Computed values

r2SCAN+U+rVV10 predicts that K<sub>2</sub>CdFeCl<sub>6</sub> [P-1] has a nearest neighbours (Fe–Cl) of 2.42 Å, a nearest neighbours (Cd–Cl) of 2.58 Å and a nearest neighbours (K–Cl) of 3.15 Å. a search for other structures (r2SCAN, from learned potentials' guesses) gives BeTi(BO<sub>3</sub>)<sub>2</sub> [R-3] a height above the crystal of the lowest other structure that a search finds of -135 meV per atom. DFT (r2SCAN) gives Ir<sub>2</sub>In<sub>3</sub> [Immm] a plasma frequency of 4.96 eV, a rms Fermi velocity of 6.90 ×10⁵ m/s, a resistivity times mean free path of 14.6 ×10⁻¹⁶ Ω m², a lowest plasma frequency of 4.33 eV, a highest plasma frequency of 5.45 eV and a resistivity times mean free path along best axis of 12.3 ×10⁻¹⁶ Ω m². r2SCAN with HSE06 band edges predicts that an O vacancy in Al<sub>2</sub>MoO<sub>6</sub> [P4<sub>2</sub>/mnm] (8j site at (0.3, 0.3, 0.33), most favorable growth conditions for the defect) (remark: further charges may be stable) has a formation energy with Fermi level at valence band top (charge +2) of -2.55 eV and a formation energy with Fermi level at valence band top (charge +1) of -0.78 eV.